Calculated properties

lanthanum platinum boride LaPt3B (space group P4mm) | DFT (PBEsol) | lowest ω_opt(Γ) (< 0 if imaginary) 83.40 cm^-1 | basal-plane resistivity due to electron-phonon scattering at 300 K 8.190 uOhm cm | phonon-limited resistivity along the c axis at 300 K 8.205 uOhm cm | EPC constant λ 0.092 | average distance an electron travels between collisions at 300 K 39.95 nm